Computed values

r2SCAN meta-GGA run on CoMnS4 (#14) finished: states at the Fermi level = 0.19 per eV per atom
r²SCAN+rVV10 run on Ba2ZnSbSe5 (Cmc21) finished: states at the Fermi level = 0.36 per eV per atom